Computed values

MoSeS (molybdenum sulfide selenide) (P-3m1) by r2SCAN+rVV10 -> phonon contribution to the Helmholtz free energy (T = 50 K) 46 meV/atom, phonon contribution to the Helmholtz free energy (T = 100 K) 44 meV/atom, phonon contribution to the Helmholtz free energy (T = 200 K) 32 meV/atom, phonon contribution to the Helmholtz free energy (T = 298 K) 11 meV/atom, phonon contribution to the Helmholtz free energy (T = 600 K) -94 meV/atom, phonon contribution to the Helmholtz free energy (T = 1000 K) -292 meV/atom
Zn2GaO2N (Cmc2_1) by r2SCAN -> phonon contribution to the Helmholtz free energy (T = 50 K) 65 meV/atom, phonon contribution to the Helmholtz free energy (T = 100 K) 63 meV/atom, phonon contribution to the Helmholtz free energy (T = 200 K) 54 meV/atom, phonon contribution to the Helmholtz free energy (T = 298 K) 37 meV/atom, phonon contribution to the Helmholtz free energy (T = 600 K) -52 meV/atom, phonon contribution to the Helmholtz free energy (T = 1000 K) -224 meV/atom